Simulation summary

Crystal; Space group; Method; Remark; Result
InRh2Pu2; P4/mbm; LDA; -; total spin moment 9.52 μB per formula unit
TaKS3; P2_1/m; r2SCAN+rVV10; -; M_tot 0.00 μB per formula unit
VCu3Te3Se; R3m; r2SCAN+rVV10; -; total magnetic moment 0.00 μB/formula unit
Co3ZnH; Pm-3m; PBEsol; -; total magnetic moment per formula unit 3.9 μB
MgMn2O4; Imma; r2SCAN+U; -; total magnetic moment 0.00 μB/formula unit
Ti19N20; Pmmm; r2SCAN; -; total spin moment 0.00 μB/formula unit
FeMn2P2O8; P2_1/c; PBE+U; -; net moment per formula unit 0.00 μB
thortveitite-type manganous pyrophosphate; -; HSE06; other calculations of this phase find no net moment; M_tot 10.00 μB per formula unit
Bi3SbS6; P2_1/m; HSE06; -; net moment 0.00 μB/formula unit
OsRuRe8; Amm2; r2SCAN; -; total spin moment 0.00 μB per formula unit
Ba3IrO6; C2/m; r2SCAN; other calculations of this phase find no net moment; magnetic moment 3.0 μB per formula unit
Ga12Mn; Im-3m; r2SCAN; -; magnetic moment per formula unit 0.00 μB
CrHoTeO6; P-31c; r2SCAN+U; 4f moments left out; total magnetic moment per formula unit 0.00 μB
GaWN3; Cc; r2SCANh; -; net moment 0.00 μB/formula unit
V2MnO7; P2_1/m; r2SCAN+U; the magnetic order is undecided; magnetic moment 3.0 μB/formula unit
CuBa2TeO6; I4/mmm; r2SCAN; other calculations of this phase find no net moment; total magnetic moment 1.0 μB/formula unit
Hf2VS3Se3; P3m1; optB88-vdW; another spin order may be lower; net moment 1.05 μB/formula unit
InVCl3; R-3; r2SCAN+rVV10; -; total spin moment 0.00 μB per formula unit
cobalt thiophosphate (CoPS3); C2/m; r2SCAN+D4; in its own antiferromagnetic order; total magnetic moment 0.00 μB per formula unit
CoZnSe2; P-4m2; vdW-DF2; -; total magnetic moment 0.00 μB per formula unit
Ta9B4C7; R-3m; r2SCAN; -; magnetic moment 0.00 μB/formula unit
IrFe3N; Pm-3m; r2SCAN; -; total magnetic moment per formula unit 9.42 μB
FeMoSi; Cmcm; r2SCAN+rVV10; -; total magnetic moment 0.00 μB per formula unit
Nb16SnSr7O32; Cm; r2SCANh; -; total spin moment per formula unit 0.00 μB
Rh3PtO7; P-1; r2SCAN; -; magnetic moment 0.00 μB/formula unit
PoSe3; Cmcm; optB86b-vdW; -; total magnetic moment 0.00 μB/formula unit
Ag3Cu2Au3S4; R-3m; r2SCAN; -; net magnetic moment 0.00 μB/formula unit
AlAgPtRu; F-43m; PBEsol+SOC; another spin order may be lower; total magnetic moment 0.58 μB per formula unit
chromium difluoride (CrF2); P2_1/c; vdW-DF2; in its own antiferromagnetic order; M_tot 0.00 μB per formula unit
GdPt5; P6/mmm; PBE; -; total magnetic moment per formula unit 6.94 μB
MoBaPO6; P312; N12; another spin order may be lower; magnetic moment 0.99 μB/formula unit
NiCaO3; Pnma; r2SCAN; -; total magnetic moment per formula unit 0.00 μB